Computed values

We ran PET-OMat-S (machine-learned potential) on CCr2Ga2Y (#123) and found that its conventional cell volume (6 atoms) is 87.68 Å³.
When NbReTe4 (#51) is calculated with r2SCAN+rVV10, the unit-cell volume is 628.3 Å³ and the number of formula units Z is 4.
We ran BLYP on TiAu2 (I4/mmm) and found that its cell volume V is 109.6 Å³ and its number of formula units Z is 2.
We ran SG4 on Al2Ni5Y (#139) and found that its unit cell volume (Z = 2) is 204.9 Å³.
When In4Te3S (Pm) is calculated with PET-MAD-S 1.6 (machine-learned potential) (remark: doubtful: it relaxed to a cell whose proportions differ from the given one's by over 8%), the volume of the conventional unit cell is 246.9 Å³ and the number of atoms in the cell is 8.
We ran PBEsol on Ge6S2SeTe3 (#8) and found that its cell volume is 560.1 Å³ and its number of formula units Z is 2.
We ran r2SCAN on Mg6Pd5Bi (Immm) and found that its unit cell volume (24 atoms) is 412.3 Å³.
We ran PBE+D3(BJ) on TaW2MoS8 (Pmm2) and found that its unit cell volume (12 atoms) is 211.8 Å³ and its volume per atom is 17.65 Å³.
We ran r2SCAN on Cd2HgMg2S6Zn (#8) and found that its unit cell volume is 564.4 Å³, its number of formula units Z is 2 and its volume per atom is 23.52 Å³.
When BeCdTe2 (#122) is calculated with vdW-DF3-opt2, the volume of the conventional unit cell (Z = 4) is 445.6 Å³ and the volume per atom is 27.85 Å³.
We ran PBEsol on H2SeSr2 (#164) and found that its volume of the conventional unit cell is 108.7 Å³, its number of atoms in the cell is 5 and its volume per atom is 21.74 Å³.
We ran r2SCAN on Bi2S2Se (#58) and found that its unit-cell volume (Z = 2) is 301.1 Å³ and its volume per atom is 30.11 Å³.
We ran r2SCAN on tin (#194) and found that its volume of the unit cell (8 atoms) is 282.7 Å³.
When Na2MgCd (P63/mmc) is calculated with LDA, the volume of the unit cell is 205.7 Å³ and the number of atoms in the cell is 8.
We ran PET-OMAD-S (machine-learned potential) on Al7P2AsSb4 (R3m) and found that its cell volume (hexagonal axes) is 1072 Å³ and its number of formula units Z is 3.
When CuPt4Sc5 (#123) is calculated with r2SCAN, the unit cell volume (10 atoms) is 175.5 Å³ and the volume per atom is 17.55 Å³.
When Rh3Y4 (#220) is calculated with r2SCAN, the cell volume is 629.2 Å³, the number of formula units Z is 4 and the volume per atom is 22.47 Å³.
When MoRu8 (#139) is calculated with HSE03, the volume of the conventional unit cell (Z = 2) is 243.6 Å³.
We ran SevenNet-0 (machine-learned potential) on C4HfSi3 (#156) and found that its unit-cell volume is 93.49 Å³ and its number of atoms in the cell is 8.
When Bi4I2O8ScYb (#139) is calculated with MACE-MPA-0 (machine-learned potential), the unit cell volume (32 atoms) is 592.4 Å³.
We ran MACE-MPA-0 (machine-learned potential) on O6Pb2SnTi (#99) and found that its conventional cell volume is 138.2 Å³, its number of atoms in the cell is 10 and its volume per atom is 13.82 Å³.
When Bi16ZrO19(SO3)7 (P1) is calculated with HSE06, the cell volume is 1008 Å³ and the number of atoms in the cell is 64.
When Bi2HfNiO6 (#14) is calculated with HSE06+D3, the volume of the unit cell is 250.0 Å³ and the number of atoms in the cell is 20.
We ran SevenNet-0 (machine-learned potential) on tetragonal As2BaNi2 and found that its volume of the conventional unit cell (Z = 2) is 203.9 Å³.
When Ag2Mg2O3 (#141) is calculated with r2SCAN+rVV10, the conventional cell volume is 390.6 Å³ and the number of formula units Z is 4.
We ran r2SCAN on AlBaSn (#194) and found that its cell volume (Z = 4) is 391.1 Å³.
We ran r2SCAN on K2SnZn (#63) and found that its unit cell volume is 567.7 Å³ and its number of formula units Z is 4.
We ran r2SCAN on Al2Cr4S7 (#1) and found that its unit-cell volume is 244.9 Å³ and its number of atoms in the cell is 13.
We ran PBEsol on HgMg2ZnSeTe3 (Amm2) and found that its cell volume V (16 atoms) is 487.1 Å³ and its volume per atom is 30.44 Å³.
When rubidium trimolybdate (#15) is calculated with HSE06, the unit cell volume (Z = 4) is 1103 Å³.
We ran r2SCAN on Cu2V3W5 (#2) and found that its unit-cell volume (80 atoms) is 1145 Å³.
When Y6Ru4AgAu (I4/mmm) is calculated with r2SCAN, the unit-cell volume (24 atoms) is 499.5 Å³.